DFT results

We ran r2SCAN on Co<sub>4</sub>Nb<sub>2</sub>Ta<sub>2</sub>Si<sub>3</sub>Ge [I-42m, No. 121] and found that its unit-cell volume is 353.7 Å³ and its number of atoms in the cell is 24. When Zn<sub>3</sub>Pt<sub>5</sub> [Cmmm, No. 65] is calculated with r2SCAN, the conventional cell volume (Z = 2) is 232.3 Å³. When HfNiCuAl [P-3m1] is calculated with PBEsol, the unit cell volume (8 atoms) is 115.4 Å³. We ran r2SCAN on Ta<sub>3</sub>Si<sub>2</sub> [P4/mbm, No. 127] and found that its unit cell volume is 156.5 Å³ and its number of atoms in the cell is 10. When KAuS [Cmcm] is calculated with WC, the volume of the conventional unit cell (Z = 4) is 317.0 Å³. We ran LDA on TiMoCo2 [Cmmm] and found that its volume of the conventional unit cell is 97.47 Å³ and its number of formula units Z is 2. When In<sub>6</sub>AsP<sub>5</sub> [P31m, No. 157] is calculated with GFN1-xTB (tight binding), the cell volume V is 322.3 Å³ and the number of formula units Z is 1. We ran rev-vdW-DF2 on TiSOCl<sub>6</sub> [P-1, No. 2] and found that its conventional cell volume is 436.2 Å³ and its number of atoms in the cell is 18. When In2Ga2AsSbP2 [Pm] is calculated with r2SCAN, the unit cell volume is 204.9 Å³ and the number of formula units Z is 1. When NiErGeSi<sub>2</sub> [Cmmm, No. 65] is calculated with r2SCAN, the cell volume V is 328.4 Å³, the number of formula units Z is 4 and the volume per atom is 16.42 Å³. When Ga<sub>4</sub>LiGeSb<sub>3</sub> [P-42m, No. 111] is calculated with r²SCAN+D4, the cell volume V is 222.3 Å³, the number of formula units Z is 1 and the volume per atom is 24.70 Å³. When lonsdaleite (C) [P63/mmc] is calculated with r2SCAN, the volume of the unit cell is 22.62 Å³, the number of atoms in the cell is 4 and the volume per atom is 5.656 Å³. When WNb<sub>2</sub>C<sub>2</sub> [R3m, No. 160] is calculated with r2SCAN, the conventional cell volume (hexagonal axes, Z = 3) is 186.6 Å³. We ran PET-MAD-S 1.6 (machine-learned potential) on barium sulphate (BaSO<sub>4</sub>) [Cmcm, No. 63] and found that its cell volume V (24 atoms) is 404.8 Å³. We ran SevenNet-l3i5 (machine-learned potential) on CuAgCo<sub>2</sub> [P4mm, No. 99] and found that its unit cell volume is 52.77 Å³ and its number of formula units Z is 1. We ran PBEsol on BaCaV2Ni2Sb4 [C222] and found that its cell volume V (20 atoms) is 452.8 Å³. We ran HSE06 on Cd2SnSiSb4 [I-4] and found that its unit cell volume is 520.3 Å³ and its number of formula units Z is 2. When InHg<sub>2</sub>RbTe<sub>4</sub> [I222, No. 23] is calculated with PET-OMAD-S+D3(BJ) (machine-learned potential) (remark: doubtful: it relaxed to a cell whose proportions differ from the given one's by over 8%), the unit cell volume (Z = 2) is 537.5 Å³. When CaV3O8 [C2/m] is calculated with r2SCAN, the volume of the unit cell (24 atoms) is 320.7 Å³. We ran LDA on Pb<sub>4</sub>AgNi [P4/mmm, No. 123] and found that its cell volume is 145.9 Å³ and its number of formula units Z is 1. We ran BEEF-vdW on In<sub>2</sub>V<sub>3</sub>TiGe<sub>2</sub> [P3m1, No. 156] and found that its cell volume V is 145.2 Å³, its number of formula units Z is 1 and its volume per atom is 18.15 Å³. We ran MACE-MPA-0 (machine-learned potential) on Zn<sub>3</sub>MgO<sub>4</sub> [Amm2, No. 38] and found that its cell volume V is 206.8 Å³ and its number of formula units Z is 2. When NbTaP<sub>2</sub> [C2/m, No. 12] is calculated with MACE-MPA-0 (machine-learned potential), the cell volume V is 260.5 Å³, the number of atoms in the cell is 16 and the volume per atom is 16.28 Å³. We ran r2SCAN on ScTl<sub>2</sub>LiF<sub>6</sub> [Fm-3m, No. 225] and found that its volume of the unit cell is 578.8 Å³, its number of formula units Z is 4 and its volume per atom is 14.47 Å³. We ran r²SCAN+U on Rb2LiFeF6 [P4/mmm] and found that its cell volume V is 146.1 Å³ and its number of atoms in the cell is 10. We ran r2SCAN on InPd<sub>2</sub>Np<sub>2</sub> [P4/mbm, No. 127] and found that its volume of the unit cell (Z = 2) is 231.0 Å³ and its volume per atom is 23.10 Å³. We ran r2SCAN on ScAlB2O6 [C2/c] and found that its conventional cell volume (40 atoms) is 323.2 Å³ and its volume per atom is 8.080 Å³. When LiSiNO [Pca21] is calculated with r²SCAN+D3(BJ)-ATM, the cell volume V is 154.4 Å³ and the number of formula units Z is 4. When CdSiPSb [R3m, No. 160] is calculated with RPBE, the cell volume (hexagonal axes, 12 atoms) is 329.8 Å³. When lanthanum nickel borocarbide (LaNi<sub>2</sub>B<sub>2</sub>C) [I4/mmm, No. 139] is calculated with PET-OMat-S (machine-learned potential), the cell volume is 140.5 Å³ and the number of formula units Z is 2. We ran r2SCAN on Hf<sub>2</sub>ScRbSe<sub>6</sub> [P-31m, No. 162] and found that its volume of the unit cell (Z = 1) is 323.5 Å³. We ran r²SCAN+U on BaV<sub>4</sub>O<sub>10</sub>·4H<sub>2</sub>O [P-1, No. 2] and found that its cell volume V is 283.0 Å³ and its number of atoms in the cell is 27.